Task: estimate the DFT (PBEsol) result for tetragonal lithium aluminum selenide (I4/mcm, no. 140).
Answer: electron band mass 0.21 mₑ

Task: estimate the r2SCAN meta-GGA result for rhombohedral cesium tin fluoride (R3c, no. 161) (at the lattice parameters of CsPbF3).
Answer: electron band mass 0.90 mₑ

Q: What does r2SCAN meta-GGA give for orthorhombic Ni1 Np1 S5 Sr2 (Cmc2_1, no. 36)?
A: The electron band mass is 12.00 mₑ.

Q: What does DFT-LDA give for rhombohedral Al4 As4 Cd1 Te1 (R3m, no. 160)?
A: The electron band mass is 0.09 mₑ.

Q: What does r²SCAN+U give for tetragonal Mn1 Ni1 O4 Zn1 (P4_122, no. 91)?
A: The electron band mass is 1.80 mₑ.

Q: What does r²SCAN+U give for KZnMoF6 (Imma)?
A: The electron band mass is 0.61 mₑ.

Task: estimate the r²SCAN+U+rVV10 result for monoclinic Br4 Ni1 Rb1 Tl1 (P2_1/m, no. 11).
Answer: electron band mass 20.00 mₑ

Task: estimate the r2SCAN meta-GGA result for pyrochlore praseodymium stannate.
Answer: electron band mass 0.35 mₑ

Task: estimate the r²SCAN+U result for trigonal Al4 Cr2 O9 (P-3c1, no. 165).
Answer: electron band mass 14.00 mₑ

Task: estimate the DFT-LDA result for bromoform (CHBr3) (P6_3, no. 173).
Answer: electron band mass 1.03 mₑ

Q: What does r2SCAN meta-GGA give for orthorhombic Mg2 O5 Te1 (Cmcm, no. 63)?
A: The electron band mass is 0.46 mₑ.

Q: What does DFT (PBEsol) give for orthorhombic ordered Cd0.75Hg0.25S (Pmm2, no. 25)?
A: The electron band mass is 0.07 mₑ.

Q: What does PBEsol+D3(BJ) give for Mg3ZnS2Te2 (Pmm2)?
A: The electron band mass is 0.18 mₑ.

Task: estimate the DFT (PBEsol) result for orthorhombic ordered Sc0.5In0.5N (Pmn2_1, no. 31).
Answer: electron band mass 0.34 mₑ

Task: estimate the r²SCAN+rVV10 result for monoclinic Cd1 Ga2 Se2 Te2 (C2, no. 5).
Answer: electron band mass 0.20 mₑ

Task: estimate the r²SCAN+rVV10 result for C7H11Cl3O (P-1).
Answer: electron band mass 6.80 mₑ